Calculated properties

| Formula | Symmetry | Functional | Remark | Energy of mixing from ScAl and CoAl in the Pm-3m structure [meV/atom] |
|---|---|---|---|---|
| Sc$_3$CoAl$_4$ | Im$\bar{3}$m, No. 229 | MS-B86bl | doubtful: the cell and its end members may not have kept one structure | 253.9 |